DFT results

| crystal | space group | system | theory | remark | result |
|---|---|---|---|---|---|
| ZnTa2O6 | P42/mnm, tetragonal | holes | HSE06 + SOC | - | (PF/τ)_max (300 K) 5.7 ×10¹⁰ W/(m K² s); (PF/τ)_max (600 K) 20 ×10¹⁰ W/(m K² s); (PF/τ)_max (900 K) 34 ×10¹⁰ W/(m K² s) |
| RbAuI3 | C2/m, monoclinic | holes | HSE06 + SOC | - | (PF/τ)_max (300 K) 11 ×10¹⁰ W/(m K² s); (PF/τ)_max (600 K) 26 ×10¹⁰ W/(m K² s); (PF/τ)_max (900 K) 33 ×10¹⁰ W/(m K² s) |
| ZnGeAsP | R3m | holes | r2SCAN + SOC | The undoped crystal's own electrons and holes change the coefficient by 10 μV/K or more up to 10²⁰ per cm³ at 300 K, up to 10²⁰ at 600 K and up to 10²⁰ at 900 K, and the second set's often at heavier doping and lower temperature too. Those values, of which some even have their sign reversed, hang on the overlap, and on giving electrons and holes the same relaxation time. r2SCAN can close a real gap. HSE06 gives these bands a gap of 0.04 eV | largest ratio of power factor to scattering time at 600 K with a thermopower of at least 100 μV/K in magnitude 20 ×10¹⁰ W/(m K² s); largest ratio of power factor to scattering time at 900 K with a thermopower of at least 100 μV/K in magnitude 31 ×10¹⁰ W/(m K² s) |
| AgAl5Se8 | P-42m, tetragonal | electrons in the conduction band | HSE06 + SOC | - | largest ratio of power factor to scattering time at 300 K with a thermopower of at least 100 μV/K in magnitude 4.5 ×10¹⁰ W/(m K² s); largest ratio of power factor to scattering time at 600 K with a thermopower of at least 100 μV/K in magnitude 23 ×10¹⁰ W/(m K² s) |
| Se2S | C2, monoclinic | electrons in the conduction band | HSE06 + SOC | - | largest ratio of power factor to scattering time at 300 K with a thermopower of at least 100 μV/K in magnitude 9.3 ×10¹⁰ W/(m K² s) |
| BaMg(SeO4)2 | R-3 | holes | r2SCAN + SOC | The holes are so heavy that they may hop rather than move in bands, which the calculation assumes | (PF/τ)_max (300 K) 13 ×10¹⁰ W/(m K² s); (PF/τ)_max (600 K) 18 ×10¹⁰ W/(m K² s); (PF/τ)_max (900 K) 18 ×10¹⁰ W/(m K² s) |
| TmP5 | P21/m, monoclinic | electrons in the conduction band | r2SCAN + SOC | The undoped crystal's own electrons and holes change the coefficient by 10 μV/K or more up to 10¹⁹ per cm³ at 600 K and up to 10¹⁹ at 900 K, and the second set's often at heavier doping and lower temperature too. Those values hang on the gap, and on giving electrons and holes the same relaxation time. r2SCAN usually makes a gap too narrow. In the DFT code and without spin-orbit coupling, HSE06 gives these bands a gap of 0.69 eV | (PF/τ)_max (300 K) 4.2 ×10¹⁰ W/(m K² s); (PF/τ)_max (600 K) 11 ×10¹⁰ W/(m K² s); (PF/τ)_max (900 K) 22 ×10¹⁰ W/(m K² s) |
| Sr2AlNbO6 | Fm-3m | electrons | HSE06 + SOC | - | largest ratio of power factor to scattering time at 300 K with a thermopower of at least 100 μV/K in magnitude 20 ×10¹⁰ W/(m K² s) |